compound; symmetry; method; result
orthorhombic V5Zn; Cmmm; vdW-DF; unit-cell volume (12 atoms) 168.9 Å³
trigonal Hf4B4Bi3; P-3m1; r2SCAN+rVV10; "unit cell volume 187.9 Å³; number of formula units Z 1"